At the DFT (r2SCAN) level, Sc4Ni2PtCu [R-3m] shows an E_above_hull of 9 meV atom⁻¹, a cohesive energy (E_coh) of 5.02 eV/atom, a density of states at the Fermi level of 0.55 per eV per atom, a bare Sommerfeld coefficient of 10.48 mJ/(mol K²), a density of 7.01 g/cm^3 and an E_form (SOC) of -0.641 eV/atom.

According to PBEsol+DMFT, PdZnO2 [R-3m] (+3.6% shear strain between [1-100] and [0001]) has an electronic specific-heat coefficient γ of 6.752 mJ/(mol K²).

According to DFT (r2SCAN), BaPt2 [P6/mmm] has an E_above_hull of 17 meV atom⁻¹, a cohesive energy (E_coh) of 5.31 eV/atom, a density of states at the Fermi level of 0.11 per eV per atom, a bare Sommerfeld coefficient of 0.75 mJ/(mol K²), a density of 11.28 g/cm^3 and an E_form (SOC) of -0.803 eV/atom.

According to PBEsol+DMFT, Fe2Se3 [R-3c] has an electronic specific-heat coefficient γ of 9.530 mJ/(mol K²).

According to DFT (r2SCAN), TiW [P4/nmm] has an E_above_hull of 60 meV atom⁻¹, a cohesive energy (E_coh) of 6.32 eV/atom, a density of states at the Fermi level of 0.84 per eV per atom, a bare Sommerfeld coefficient of 3.96 mJ/(mol K²), a density of 11.72 g/cm^3 and an E_form (SOC) of 0.020 eV/atom.

At the DFT (r2SCAN) level, Rh5In3 [Cmmm] shows an E_above_hull of 70 meV atom⁻¹, a cohesive energy (E_coh) of 4.62 eV/atom, a density of states at the Fermi level of 0.66 per eV per atom, a bare Sommerfeld coefficient of 12.40 mJ/(mol K²) and a density of 11.26 g/cm^3.

At the DFT (r2SCAN) level, BaRhIn2 [Cmcm] shows a heat capacity at 50 K and constant volume of 54.4 J/(mol K), a heat capacity at 100 K and constant volume of 83.6 J/(mol K), a heat capacity at 200 K and constant volume of 95.2 J/(mol K), a heat capacity at 298 K and constant volume of 97.6 J/(mol K), a heat capacity at 600 K and constant volume of 99.2 J/(mol K) and a heat capacity at 1000 K and constant volume of 99.6 J/(mol K).

According to DFT (r2SCAN), NdZnIn [P6_3/mmc] has an E_above_hull of 0.0 meV atom⁻¹, a density of states at the Fermi level of 0.47 per eV per atom, a bare Sommerfeld coefficient of 3.33 mJ/(mol K²) and a density of 7.34 g/cm^3.

At the DFT (r2SCAN) level, Y2MnAl3 [P6_3/mmc] shows an E_above_hull of 0.0 meV atom⁻¹, a cohesive energy (E_coh) of 4.21 eV/atom, a density of states at the Fermi level of 0.58 per eV per atom, a bare Sommerfeld coefficient of 8.22 mJ/(mol K²) and a density of 4.31 g/cm^3.

At the DFT (r2SCAN) level, CrPd12Ga3 [P4/mmm] shows an E_above_hull of 40 meV atom⁻¹, a cohesive energy (E_coh) of 4.20 eV/atom, a density of states at the Fermi level of 0.79 per eV per atom, a bare Sommerfeld coefficient of 29.6 mJ/(mol K²) and a density of 10.88 g/cm^3.

At the DFT (r2SCAN) level, Sc5NiRu4 [P4/mmm] shows an E_above_hull of 7 meV atom⁻¹, a cohesive energy (E_coh) of 5.57 eV/atom, a density of states at the Fermi level of 0.51 per eV per atom, a bare Sommerfeld coefficient of 11.9 mJ/(mol K²) and a density of 7.08 g/cm^3.

At the PBEsol+DMFT level, Co2NiSi2 [P3m1] shows an electronic specific-heat coefficient γ of 39.415 mJ/(mol K²).

According to DFT (r2SCAN), La3ScAs5 [P6_3/mcm] has an E_above_hull of 97 meV atom⁻¹, a cohesive energy (E_coh) of 4.84 eV/atom, a density of states at the Fermi level of 0.26 per eV per atom, a bare Sommerfeld coefficient of 5.58 mJ/(mol K²) and a density of 6.41 g/cm^3.

According to r2SCAN+rVV10, Lu2SnCl2 [P-3m1] has an E_above_hull of 134 meV atom⁻¹, a cohesive energy (E_coh) of 4.68 eV/atom, a density of states at the Fermi level of 0.17 per eV per atom, a bare Sommerfeld coefficient of 2.00 mJ/(mol K²), a density of 6.75 g/cm^3 and an E_form (SOC) of -1.623 eV/atom.

According to r2SCAN+rVV10, BaSeF [C2/m] has a heat capacity at 50 K and constant volume of 28.5 J/(mol K), a heat capacity at 100 K and constant volume of 51.6 J/(mol K), a heat capacity at 200 K and constant volume of 66.9 J/(mol K), a heat capacity at 298 K and constant volume of 71.1 J/(mol K), a heat capacity at 600 K and constant volume of 73.8 J/(mol K) and a heat capacity at 1000 K and constant volume of 74.4 J/(mol K).

According to r2SCAN, quasi-harmonic to first order, at constant pressure, with the electrons' part, if any, MnPd4 [I4/m] has a r2SCAN isobaric heat capacity at 300 K of 125.5 J/(mol K).

According to r2SCAN+U, CaV2O4 [P21/c] has a vib. entropy (50 K) of 2.1 J/(mol K), a vib. entropy (100 K) of 16.8 J/(mol K), a vib. entropy (200 K) of 65.1 J/(mol K), a vib. entropy (298 K) of 112.7 J/(mol K), a vib. entropy (600 K) of 217.0 J/(mol K) and a vib. entropy (1000 K) of 302.4 J/(mol K).

According to DFT (r2SCAN), Sc4PdGa [Cm] has an E_above_hull of 77 meV atom⁻¹, a cohesive energy (E_coh) of 4.37 eV/atom, a density of states at the Fermi level of 0.70 per eV per atom, a bare Sommerfeld coefficient of 9.96 mJ/(mol K²) and a density of 4.65 g/cm^3.

According to DFT (r2SCAN), Ni5Al3 [Cmmm] has a vib. entropy (50 K) of 8.0 J/(mol K), a vib. entropy (100 K) of 44.0 J/(mol K), a vib. entropy (200 K) of 129.6 J/(mol K), a vib. entropy (298 K) of 196.0 J/(mol K), a vib. entropy (600 K) of 327.2 J/(mol K) and a vib. entropy (1000 K) of 427.2 J/(mol K).

According to PBEsol, harmonic, SrIr4Ge2 [P4_2/mnm] (element: Ge) has a top-to-bottom frequency ratio of the lowest-lying gap in the PBEsol phonon spectrum (1 when there is no gap) of 1.04, a zero-point vibrational energy calculated with PBEsol of 28.7 meV atom⁻¹, a vibrational entropy at 298 K (PBEsol) of 243.6 J/(mol K), an average Ge vibrational frequency (PBEsol) of 199 1/cm, a mean force constant of Ge (PBEsol) of 182 N/m and a DFT-PBEsol per-axis ⟨u²⟩^(1/2) of Ge at T = 0 K of 0.0364 Å.

At the DFT (r2SCAN) level, Cu4CoGe2S7 [C2] shows a heat capacity at 50 K and constant volume of 85 J/(mol K), a heat capacity at 100 K and constant volume of 181 J/(mol K), a heat capacity at 200 K and constant volume of 280 J/(mol K), a heat capacity at 298 K and constant volume of 314 J/(mol K), a heat capacity at 600 K and constant volume of 340 J/(mol K) and a heat capacity at 1000 K and constant volume of 346 J/(mol K).

According to PBEsol+DMFT, Cr3Si-type V3Pt has an electronic specific-heat coefficient γ of 21.844 mJ/(mol K²).

At the DFT (r2SCAN) level, Ca2Ni3Si2 [Pmma] shows an E_above_hull of 8 meV atom⁻¹, a cohesive energy (E_coh) of 4.48 eV/atom, a density of states at the Fermi level of 0.58 per eV per atom, a bare Sommerfeld coefficient of 9.52 mJ/(mol K²) and a density of 4.31 g/cm^3.

According to DFT (r2SCAN), Ba2ZnIn2 [C2/m] has an E_above_hull of 57 meV atom⁻¹, a cohesive energy (E_coh) of 2.52 eV/atom, a density of states at the Fermi level of 0.68 per eV per atom, a bare Sommerfeld coefficient of 8.05 mJ/(mol K²) and a density of 5.57 g/cm^3.